MgLuCu₂ [Cmcm]; r²SCAN-L (remark: doubtful: it includes the strain energy of another functional's geometry); relative energy vs. the Fm3̄m polymorph: 52.61 meV/atom
Rb₂O [R3̄m]; SevenNet-l3i5 (machine-learned potential); relative energy vs. the Fm3̄m polymorph: -14.71 meV/atom